Simulation summary

r2SCAN+U run on Fe3P2O11H3 in Pbcn, no. 60 finished: cell volume (Z = 4) = 749.4 Å³
rev-vdW-DF2 run on Nb2SSeTe2 in P3m1, no. 156 finished: volume of the conventional unit cell = 142.0 Å³, number of formula units Z = 1
optB88-vdW run on TaCu in Pm-3m finished: volume of the conventional unit cell (2 atoms) = 30.10 Å³
DFT-r2SCAN run on Nb4O11 in C2, no. 5 finished: unit-cell volume = 351.0 Å³, number of formula units Z = 2
r2SCAN+U run on SnNpNaBr6 in P-31c, no. 163 finished: volume of the unit cell (Z = 2) = 616.3 Å³
DFT-PBEsol run on ZnMnSr2O2Se2 in P3m1, no. 156 finished: unit cell volume (Z = 1) = 164.8 Å³, volume per atom = 20.60 Å³
DFT-HSE06 run on Al2In3P3Sb2 in Imm2, no. 44 finished: volume of the conventional unit cell = 536.1 Å³, number of formula units Z = 2
DFT-r2SCAN run on Au2La5C2 in Pbam, no. 55 finished: unit cell volume (Z = 2) = 474.1 Å³
optB88-vdW run on orthorhombic InLaO3 in Pnma, no. 62 finished: unit cell volume (20 atoms) = 286.0 Å³, volume per atom = 14.30 Å³
r2SCAN+U run on V5O12 in P21/c, no. 14 finished: cell volume = 1000 Å³, number of atoms in the cell = 68
DFT-PBEsol run on Sn2NiAu2Pd3 in Pmm2, no. 25 finished: volume of the conventional unit cell (8 atoms) = 128.0 Å³, volume per atom = 16.00 Å³
MACE-MPA-0+D3(BJ) (machine-learned potential) run on Na2SICl3Br2 in Fmm2, no. 42 (remark: doubtful: it relaxed to a cell whose proportions differ from the given one's by over 8%) finished: volume of the unit cell (Z = 4) = 1036 Å³
DFT-PBEsol run on Zn2PdNb in P4/mmm, no. 123 finished: cell volume V = 58.57 Å³, number of formula units Z = 1, volume per atom = 14.64 Å³
MACE-MPA-0 (machine-learned potential) run on Zr2La4SiO12 in R-3, no. 148 finished: cell volume V (hexagonal axes, Z = 3) = 740.4 Å³, volume per atom = 12.99 Å³
DFT-r2SCAN run on ScKSeS in C2/m, no. 12 finished: unit-cell volume (16 atoms) = 392.8 Å³, volume per atom = 24.55 Å³
MACE-MPA-0+D3(BJ) (machine-learned potential) run on Al2MgS2Se2 in R-3m, no. 166 finished: unit cell volume (hexagonal axes, Z = 3) = 465.8 Å³
DFT-PBEsol run on Au3InSb in P2/m finished: unit-cell volume = 215.7 Å³, number of atoms in the cell = 10
DFT-r2SCAN run on MoHf2N in Immm, no. 71 finished: unit cell volume = 128.8 Å³, number of formula units Z = 2, volume per atom = 16.09 Å³
DFT-PBEsol run on Fe2Co5Si in Pbam finished: cell volume V (16 atoms) = 168.5 Å³
PET-OMAD-S (machine-learned potential) run on Pb4BeS5 in Immm, no. 71 finished: conventional cell volume (Z = 2) = 456.8 Å³
DFT-PBEsol run on Ag5In in P-62m finished: unit cell volume = 103.9 Å³, number of formula units Z = 1, volume per atom = 17.32 Å³
revPBE run on AlB2-type UB2 finished: unit cell volume = 33.51 Å³, number of atoms in the cell = 3, volume per atom = 11.17 Å³
DFT-r2SCAN run on FeCu6Zn5 in Cmmm finished: unit cell volume = 297.1 Å³, number of atoms in the cell = 24, volume per atom = 12.38 Å³
DFT-PBEsol run on Sr5Se4Te in Immm, no. 71 finished: conventional cell volume = 620.0 Å³, number of formula units Z = 2
HSE06+D3 run on Al3ZnLiAs4 in P63mc, no. 186 finished: unit cell volume (18 atoms) = 362.0 Å³
r2SCAN+rVV10 run on Co2P2S3Se3 in R3, no. 146 finished: cell volume (hexagonal axes) = 569.5 Å³, number of formula units Z = 3
revTPSS run on Rb2CuCl4 in Cmce finished: unit cell volume (Z = 4) = 813.1 Å³
DFT-r2SCAN run on InGa5As6 in P3m1, no. 156 finished: unit cell volume = 284.4 Å³, number of atoms in the cell = 12
r2SCAN+rVV10 run on PtSr2Br8 in C2/m, no. 12 finished: cell volume = 739.4 Å³, number of formula units Z = 2
AM05 run on KCuSe in Cmcm finished: cell volume V (12 atoms) = 420.4 Å³
SCAN run on PtSrBaGe in R3m, no. 160 finished: conventional cell volume (hexagonal axes) = 426.1 Å³, number of atoms in the cell = 12
rev-vdW-DF2 run on Pt4SnS4Se6 in P3m1, no. 156 finished: volume of the unit cell (Z = 1) = 310.0 Å³, volume per atom = 20.67 Å³